Simulation summary

With r2SCAN, we obtain for Mg4Pd15Te (P4/mmm) a Fermi-level DOS including spin-orbit effects of 0.82 per eV per atom.
With r2SCAN+rVV10, we obtain for PtTe (P4<sub>2</sub>/mmc) a Fermi-level DOS including spin-orbit effects of 0.09 per eV per atom.
With r2SCAN+rVV10, we obtain for Rb<sub>4</sub>Ce<sub>3</sub>HfSe<sub>8</sub> (R-3m) a Fermi-level DOS including spin-orbit effects of 0.48 per eV per atom.
Calculations on Mg2CuAuBi2 (Pm) with r2SCAN yield a Fermi-level DOS including spin-orbit effects of 0.17 per eV per atom.